Ba3GeS5 (Pnma, No. 62) was studied in LAK, where its unit cell volume (36 atoms) equals 1041 Å³.

Mg2OS (Pmmn, No. 59) was studied in vdW-DF2, where its volume of the conventional unit cell equals 119.5 Å³ and its number of atoms in the cell equals 8.